Calculated properties

Within AM05, BaMgGe in P4/nmm is found to have a volume of the conventional unit cell (6 atoms) of 168.1 Å³.

elpasolite F6KRb2Sc was studied in r2SCAN, where its volume of the conventional unit cell equals 734.4 Å³ and its number of formula units Z equals 4.

2H-copper aluminum oxide was studied in HSE06, where its volume of the conventional unit cell (Z = 2) equals 79.68 Å³.

Cr5CsSe4Te4 in C2/m, No. 12 was studied in r2SCAN, where its volume of the conventional unit cell (28 atoms) equals 716.8 Å³ and its volume per atom equals 25.60 Å³.

Within PBEsol, C3Si3SnZr in P3m1, No. 156 is found to have a volume of the conventional unit cell of 115.1 Å³ and a number of formula units Z of 1.

C15 CeNi2 was studied in r2SCAN, where its volume of the conventional unit cell (24 atoms) equals 367.9 Å³.

Within GFN1-xTB (tight binding), rock-salt gallium nitride is found to have a volume of the conventional unit cell of 87.80 Å³ and a number of formula units Z of 4.

Within LDA, GeN in Pnnm, No. 58 is found to have a volume of the conventional unit cell (Z = 4) of 114.9 Å³.

InN3Sc2 in P-3m1, No. 164 was studied in r2SCAN, where its volume of the conventional unit cell equals 70.76 Å³ and its number of atoms in the cell equals 6.

Cr2SnTe5 in P21/m was studied in r²SCAN+rVV10, where its volume of the conventional unit cell equals 1316 Å³ and its number of atoms in the cell equals 48.

Within r2SCAN, rhombohedral barium titanate is found to have a volume of the conventional unit cell (hexagonal axes, 15 atoms) of 195.4 Å³ and a volume per atom of 13.03 Å³.

Within MACE-MPA-0+D3(BJ) (machine-learned potential), HfS6Se2TiZr2 in Cm, No. 8 is found to have a volume of the conventional unit cell of 524.3 Å³, a number of atoms in the cell of 24 and a volume per atom of 21.85 Å³.